DFT results

| compound | space group | case | functional | remark | result | measured |
|---|---|---|---|---|---|---|
| SnZnGaO$_x$ glass (Sn:Zn:Ga = 39:39:22) | - | - | r2SCAN+rVV10 | a learned potential made the glass | Cahill–Pohl κ$_{min}$ at 300 K 0.99 W/m-K; high-temperature minimum thermal conductivity (Cahill model) 1.1 W/m-K; longitudinal sound velocity v$_l$ 5.32 km/s; v$_T$ 2.71 km/s | - |
| Ga$_3$TlRb$_2$F$_{12}$ | #166 | - | DFT-r2SCAN | - | calculated E$_g$ (direct) 5.30 eV; calculated E$_g$^SOC 5.08 eV | - |
| Na(110) on top of Ge(100), coincidence cell 3 | - | - | r2SCAN+rVV10 with HSE06 band edges | this method failed a lab check: a barrier's change between two metals on one substrate | n-type Schottky barrier height 0.639 eV; p-type Schottky barrier height 0.0316 eV | - |
| C in place of N at the interface of HfN(111) on GaN(0001) | - | 2.85×10¹⁴ per cm² | DFT-HSE06 | a lone dopant may differ; an idealized interface; the same calculation in r2SCAN failed its lab check on Si and Ge | energy at the N site in bulk GaN relative to the main interface site 2.28 eV; energy difference ΔE when replacing N in the fourth GaN atomic layer, measured from the main interface site 1.77 eV; site energy for N-site substitution in the third atomic plane of HfN (referenced to the main interfacial site) 0.00 eV; energy at the N site in bulk HfN relative to the main interface site -0.32 eV | - |
| AmFeI$_6$ | #12 | - | r2SCAN+U+rVV10 | - | shortest Fe–I distance 2.84 Å; shortest Am–I distance 3.00 Å | - |
| AlSiPS | P3m1 | - | r2SCAN+rVV10 | - | exfoliation energy 16.0 meV/Å²; per-atom exfoliation energy 44 meV per atom; interlayer binding energy for an energetically more favourable stacking 17.3 meV/Å²; vacuum level difference between the two sides of the monolayer 1.03 eV | - |
| Ag$_4$NaF$_5$ | #87 | gap: HSE06, wavelength: 589, thickness: 500 | an independent-particle absorption spectrum (r2SCAN+rVV10, shifted to HSE06's gap) | - | calculated absorption onset relative to the band gap 0.15 eV; refractive index n (λ = 589 nm) 2.15; birefringence at 589 nm 0.088 | - |
| GaNb$_3$C$_2$ | #194 | - | DFT-r2SCAN | - | minimum over directions of the phonon-limited resistivity ρ at 300 K (r2SCAN, with SOC correction if any) 54.87 micro-ohm cm | - |
| ZrMo$_2$(111) on top of SnSe(100) [Pnma] | - | - | r2SCAN+rVV10 with HSE06 band edges | this method failed a lab check: a barrier's change between two metals on one substrate | n-type Schottky barrier height 0.04 eV; p-type Schottky barrier height 0.94 eV | - |
| Zr$_3$Lu$_4$O$_{12}$ | #1 | Sc-on-Lu substitution (Sc$_{Lu}$) (site 4 of 4), 25% Sc | optB88-vdW | - | calculated widest gap in the density of states around E$_F$ 4.270 eV; calculated energy gap between occupied and unoccupied states 4.270 eV | - |
| Cd$_4$MgTeS$_4$ | #44 | - | PET-OMat-S (machine-learned potential) | - | mean atomic volume 27.4 A^3/atom | - |
| IrMgAsO$_6$ | #163 | - | DFT-r2SCAN | - | mean atomic volume 10.5 A^3/atom | - |
| SnCd3SSe3 | R3m | - | DFT-r2SCAN | without LO-TO splitting | highest phonon wavenumber at q = 0 (without LO–TO splitting) 222 1/cm | - |
| Sn$_4$Pd$_2$EuNa | #38 | - | DFT-r2SCAN | - | PDOS(E$_F$) of europium 5d orbitals per eV per atom of Eu 0.46; PDOS(E$_F$) of europium 4f orbitals per eV per atom of Eu 0.62; PDOS(E$_F$) of palladium 4d orbitals per eV per atom of Pd 0.19; PDOS(E$_F$) of tin 5s orbitals per eV per atom of Sn 0.083; PDOS(E$_F$) of tin 5p orbitals per eV per atom of Sn 0.36 | - |
| ZrGeO$_4$ | #88 | - | DFT-PBEsol | - | min. optical phonon freq. at Γ (imag. as negative) 159.3 1/cm | - |
| CoFe$_4$Ta$_5$ | #123 | - | PET-OMat-S (machine-learned potential) | - | min. optical phonon freq. at Γ (imag. as negative) 44.91 1/cm | - |
| Al$_3$Pt$_4$Mg | #51 | - | DFT-r2SCAN | - | ε$_2$^inter(3 eV) 9.3; ε$_2$^inter(5 eV) 6.2 | - |
| PtRuYSi$_2$ | #119 | - | DFT-r2SCAN | - | reflectance (λ = 450 nm) 38 %; reflectance (λ = 550 nm) 53 %; reflectance (λ = 633 nm) 52 %; reflectance (λ = 650 nm) 52 % | - |
| rock-salt SnSe | - | - | MACE-MPA-0 (machine-learned potential) | - | E$_f$ -0.44 eV per atom | SnSe (Pnma): formation enthalpy -0.466 eV/atom (298 K) |
| C$_{22}$H$_{30}$O$_6$S$_2$ | #2 | - | r2SCAN+rVV10 shifted to the HSE06 gap | - | calculated E$_{onset}$ − E$_g$ 0.07 eV; direct absorption onset at α = 10 μm⁻¹ 2.78 eV; absorption coefficient at 589 nm from direct transitions 0.00 per μm; limiting efficiency of a 0.5-micrometre-thick solar cell based on the direct absorption spectrum 4.7 % | - |
| In3Ga5 | P4/mmm | - | DFT-r2SCAN | - | E$_f$ 0.11 eV per atom | - |
| PuTlK$_2$O$_6$ | #225 | - | DFT-HSE06 | - | calculated E$_g$ (direct) 2.10 eV | - |
| Pd6S | P-31c | - | DFT-r2SCAN | - | mean atomic volume 15.3 A^3/atom | - |
| CuY$_3$ | #62 | (021) slab | DFT-r2SCAN | - | surface formation energy 1.14 J m-2 | - |
| Ga$_2$Hf$_5$C$_3$ | #166 | - | DFT-r2SCAN | - | net magnetization 0.00 μB per atom | - |
| ZrCeBa$_3$S$_6$ | #167 | at 300 K | r2SCAN+rVV10 | - | lattice thermal conductivity along the a axis 1.6 W/m-K; lattice thermal conductivity along the b axis 1.6 W/m-K; κ$_{lat}$ (c axis) 2.6 W/m-K | - |
| AlZn$_2$AgS$_4$ | #121 | (001) slab | DFT-r2SCAN | - | surface formation energy 0.63 J m-2 | - |
| O6PbTi2 | No. 12 | terbium atom occupying a lead lattice site, chemical potentials set by the host's decomposition products | r2SCAN with HSE06 band edges | - | formation energy in the -1 charge state with the Fermi level at the valence band maximum 1.71 eV | - |
| Ba2RhSn6 | P-3m1 | - | DFT-r2SCAN | - | electron occupation of the 5p subshell per tin atom 2.8; E$_F$-referenced center of mass of the occupied Sn 5p partial DOS -2.71 eV | - |
| TaNb2Ru3 | Pmma | - | DFT-r2SCAN | - | Fermi-level density of states g(E$_F$) in the presence of SOC 0.34 per eV per atom; spin-orbit-corrected cohesive energy E$_{coh}$ 6.77 eV per atom | - |
| Rh$_2$MoV$_3$ | #65 | - | DFT-r2SCAN | - | Curie point T$_c$ 359 K; mean-field estimate of the ordering temperature 426 K; θ$_{CW}$ 422 K; bandwidth of spin-wave excitations 336 meV | - |
| Zr2FeZn3 | R-3m | - | DFT-r2SCAN | - | ε$_2$^inter(3 eV) 12; ε$_2$^inter(5 eV) 7.0 | - |